Fe2Ni7Zn2 (P-1, triclinic); r2SCAN + SOC; magnetic anisotropy energy density 0.21 MJ/m³; anisotropy field 0.57 T; magnetic hardness parameter √(K/(μ₀M_s²)) 0.56; upper bound on (BH)_max 164 kJ/m³; spin magnetization 0.91 T
InVO4 (I41/amd); r²SCAN; wavenumber ν̃ of the most intense IR line 793 cm^-1; band strength A of the most intense IR absorption 3192 km/mol; sum of IR intensities 6116 km/mol; highest polar LO phonon frequency 953 cm^-1
Rb3InS3 (C2/m, monoclinic), at T = 300 K; r2SCAN+rVV10; 50% quantile of the κL-weighted phonon frequency distribution 23 cm^-1; 90% quantile of the κL-weighted phonon frequency distribution 83 cm^-1
La3YbCu2O8 (P4mm, tetragonal); r²SCAN; net spin moment 0.00 μB/atom
CaC2O4·3H2O (P-1, triclinic); r2SCAN+rVV10; vibrational free energy at 50 K 179 meV atom⁻¹; vibrational free energy at 100 K 178 meV atom⁻¹; vibrational free energy at 200 K 171 meV atom⁻¹; vibrational free energy at 298 K 159 meV atom⁻¹; vibrational free energy at 600 K 98 meV atom⁻¹; vibrational free energy at 1000 K -25 meV atom⁻¹
ScNb2Mn3 (P4/mmm, tetragonal); r2SCAN+SOC; N(E) within ~0.2 eV of EF 0.822 states/eV per atom; largest atomic spin magnetic moment 3.329 μ_B; magnitude of the largest atomic orbital magnetic moment 0.019 μ_B
CsHg5Cl11 (C2/m), (110) surface, ending in Cl (out of HgCl) over Hg, from the bulk band edges; HSE06; surface electron affinity (EA) 4.37 eV
ordered Mg0.2Cd0.8O (I4/m, tetragonal), -1% (100) biaxial strain; HSE06; mean atomic volume 12.2 Å³ per atom
Sc2S3 (C2/m, monoclinic), aluminum dopant on a scandium site (Al_Sc), 2a site at x = 0, y = 0, z = 0, growth conditions giving the lowest defect formation energy; r2SCAN with HSE06 band edges; formation energy (EF = Eg/2) 0.38 eV
Sr2CdO3 (P-3m1); HSE06; theoretical smallest direct band-gap energy Eg,dir 3.94 eV; theoretical energy gap including spin-orbit interaction 3.68 eV
C2/m TaAs2(20-1)/I4/mmm CaO2(001) interface; r2SCAN+rVV10 (remark: this method failed a lab check: work of separation); work of separation 1.20 J m-2
In3Sn2As3 (R3m, rhombohedral); r2SCAN+rVV10; shear elastic modulus 26 GPa; E-modulus 68 GPa
Co2InAg3Cu4 (Amm2, orthorhombic); HSE06; N(E) within ~0.2 eV of EF 0.295 states/eV per atom; degree of spin polarisation around EF -9.14 %; largest atomic spin magnetic moment 1.949 μ_B
LaMg4Rh (Pmma), (100) surface, ending in Mg over LaMgRh; r²SCAN; work function Φ 3.27 eV
K2MnV2O7 (P-421m), (102) surface; r2SCAN+U; surface formation energy 0.42 J m-2
Ti5CuAl4 (P4/mmm, tetragonal); PBEsol (remark: without LO-TO splitting); highest-frequency Γ mode without LO–TO splitting 318 cm^-1
Mg2Pt3In2 (R-3m, rhombohedral); r²SCAN; hyperbolic spectral bandwidth Δ(ħω) 0.00 eV; ⟨ε2^inter⟩ (800–2500 nm) 32
Ag2FeInO4 (P-3m1), at 600 K; r2SCAN+U; 50% quantile of the κL-weighted phonon frequency distribution 75 cm^-1; 90% quantile of the κL-weighted phonon frequency distribution 201 cm^-1
CoPd2O2 (P-3m1, trigonal); r²SCAN; mean atomic volume 11.4 Å³ per atom
CuGeSe3 (C2/m, monoclinic); r2SCAN+rVV10; E_exf per unit area 21.6 meV Å⁻²; layer exfoliation energy (ΔE_exf) 50 meV atom⁻¹; single-layer electronic density of states at the Fermi energy 0.32 per eV per atom; monolayer work function 5.34 eV; net magnetic moment of the monolayer 0.37 μB per formula unit
Mg4PdPt3 (R-3m, rhombohedral); r²SCAN; orbital-resolved DOS at EF for Pd 4d (eV⁻¹ per Pd atom) 0.31; orbital-resolved DOS at EF for Pt 5d (eV⁻¹ per Pt atom) 0.30
LaCu2GaGe (P4/nmm); r²SCAN; reflectivity (450 nm) 43 %; reflectivity (550 nm) 45 %; reflectivity (633 nm) 49 %; reflectivity (650 nm) 49 %
MgY2SiO6 (R-3); PBEsol; bulk modulus K 174 GPa
Sc3PoI7 (P3m1, trigonal); r2SCAN+rVV10; Vzz(Sc) 0.37 ×10²¹ V/m²; ηQ(Sc) 0.61; Sc quadrupolar coupling constant CQ (absolute value) 1.95 MHz; highest ν_NQR(Sc) 0.401 MHz; Vzz(Po) 3.91 ×10²¹ V/m²; ηQ(Po) 0.00